Simulation summary

* K2PdAs2 (space group Cmcm): r2SCAN+rVV10 average volume per atom 27 Å³ per atom
* Mn3GeS4 (space group Pm-3m, no. 221): DFT-r2SCAN average volume per atom 18 Å³ per atom